{"formula": "hexagonal intermetallic PdAg", "sg": "P-6m2", "xc": "r²SCAN", "conventional cell volume [Å³]": 31.97, "number of formula units Z": 1}
{"formula": "trigonal Nb₄Se₇S", "sg": "P3m1", "xc": "GFN1-xTB (tight binding)", "remark": "doubtful: it relaxed to a cell whose proportions differ from the given one's by over 8%", "conventional cell volume (12 atoms) [Å³]": 205.5, "volume per atom [Å³]": 17.12}
{"formula": "cubic AgK₂AsCl₆", "sg": "Fm-3m", "xc": "HSE", "conventional cell volume (Z = 4) [Å³]": 1107, "volume per atom [Å³]": 27.67}
{"formula": "monoclinic C₁₃H₁₃NO₅", "sg": "Pc", "xc": "r2SCAN+rVV10", "conventional cell volume [Å³]": 586.2, "number of formula units Z": 2}